{"compound": "Au4Cu2Pd3Sb3", "space_group": "P3m1", "method": "MACE-MPA-0 (machine-learned potential)", "conventional cell volume (Z = 1) [Å³]": 253.2}
{"compound": "AuAlClBr3", "space_group": "P1", "method": "HSE06+D3", "unit-cell volume (Z = 1) [Å³]": 203.2}
{"compound": "Al2PAs", "space_group": "P-4m2", "method": "GFN1-xTB (tight binding)", "unit cell volume [Å³]": 85.81, "number of atoms in the cell": 4}
{"compound": "Zn3In3Si2TaO14", "space_group": "P321", "method": "MACE-MPA-0 (machine-learned potential)", "cell volume V (23 atoms) [Å³]": 294.8, "volume per atom [Å³]": 12.82}
{"compound": "SrBa3", "space_group": "P-6m2", "method": "r²SCAN", "unit-cell volume [Å³]": 254.3, "number of formula units Z": 1}
{"compound": "C14H15BrN2O4", "space_group": "P2_1", "method": "r2SCAN+rVV10", "unit cell volume [Å³]": 719.3, "number of atoms in the cell": 72}
{"compound": "Au6BSi2", "space_group": "P-62m", "method": "PBEsol", "volume of the conventional unit cell (Z = 1) [Å³]": 145.3}
{"compound": "TaScSbO6", "space_group": "P4_2nm", "method": "r²SCAN", "unit cell volume (Z = 2) [Å³]": 218.9}
{"compound": "AlAu", "space_group": "P-6m2", "method": "PBEsol", "volume of the unit cell [Å³]": 36.68, "number of atoms in the cell": 2}
{"compound": "VPtNi", "space_group": "Imm2", "method": "PBE", "cell volume (6 atoms) [Å³]": 78.76}
{"compound": "TiZrPb2O6", "space_group": "P4mm", "method": "PBE", "unit cell volume [Å³]": 142.7, "number of atoms in the cell": 10}
{"compound": "Sn2O3", "space_group": "R-3", "method": "r2SCAN+rVV10", "cell volume V (hexagonal axes, Z = 6) [Å³]": 503.7, "volume per atom [Å³]": 16.79}
{"compound": "Ca2ScO3", "space_group": "Immm", "method": "HSE12", "unit cell volume (Z = 2) [Å³]": 150.5}
{"compound": "AlBiTeO6", "space_group": "Pna2_1", "method": "r²SCAN", "cell volume (Z = 4) [Å³]": 421.2}
{"compound": "ordered inverse spinel TiMg2O4", "method": "rigid-ion Morse (force field)", "unit cell volume [Å³]": 307.5, "number of atoms in the cell": 28}
{"compound": "Th3Fe14Be", "space_group": "P-62m", "method": "r²SCAN", "volume of the conventional unit cell (18 atoms) [Å³]": 272.0}
{"compound": "TmNiBe2", "space_group": "Cmcm", "method": "PBE", "volume of the conventional unit cell (16 atoms) [Å³]": 225.9, "volume per atom [Å³]": 14.12}
{"compound": "Cd2BiNa3O6", "space_group": "C2/m", "method": "r²SCAN", "unit cell volume [Å³]": 312.5, "number of formula units Z": 2}
{"compound": "Al2NiCu5", "space_group": "Pn-3m", "method": "EAM (force field)", "conventional cell volume [Å³]": 209.9, "number of formula units Z": 2}
{"compound": "Mo6V5Hf", "space_group": "Immm", "method": "r²SCAN", "conventional cell volume (Z = 2) [Å³]": 357.6}
{"compound": "Hf2Zr4Ga3C3", "space_group": "C2/c", "method": "r²SCAN", "cell volume [Å³]": 803.0, "number of formula units Z": 4}
{"compound": "TiSiC2", "space_group": "R3m", "method": "rSCAN", "conventional cell volume (hexagonal axes) [Å³]": 140.3, "number of formula units Z": 3}
{"compound": "SnLiIO6", "space_group": "P312", "method": "r2SCAN+rVV10", "conventional cell volume (Z = 1) [Å³]": 93.96, "volume per atom [Å³]": 10.44}
{"compound": "WCr3Sb8", "space_group": "P422", "method": "r2SCAN+rVV10", "cell volume V [Å³]": 257.7, "number of formula units Z": 1}
{"compound": "SnHfF6", "space_group": "Fm-3m", "method": "HSE06", "cell volume V (Z = 4) [Å³]": 683.9}
{"compound": "Cu3NiMg2", "space_group": "R-3m", "method": "PBEsol", "unit cell volume (hexagonal axes, 18 atoms) [Å³]": 245.0}
{"compound": "PtMnO3", "space_group": "R3c", "method": "r²SCAN", "volume of the conventional unit cell (hexagonal axes) [Å³]": 331.2, "number of formula units Z": 6}
{"compound": "Zn4Mg6Ba", "space_group": "P-6m2", "method": "PBEsol", "unit-cell volume (11 atoms) [Å³]": 235.3}
{"compound": "VNa3O4", "space_group": "P-1", "method": "r²SCAN", "volume of the unit cell [Å³]": 210.7, "number of atoms in the cell": 16}
{"compound": "C26H8Br2F14N2O4", "space_group": "P-1", "method": "HSE06+D3", "unit cell volume [Å³]": 651.9, "number of formula units Z": 1}
{"compound": "Zn2Hg2CdS5", "space_group": "Imm2", "method": "MACE-MPA-0 (machine-learned potential)", "volume of the unit cell (20 atoms) [Å³]": 478.7}
{"compound": "In3Cu4Au", "space_group": "P-6m2", "method": "r²SCAN", "cell volume V (8 atoms) [Å³]": 140.6}